With HSE06 without dispersion (on r²SCAN+rVV10's structures), we obtain for hexagonal NaSnP (P6₃mc) (scheme: MBD-FI, parts: layers) a HSE06 exfoliation energy without dispersion correction of 51.0 meV Å⁻².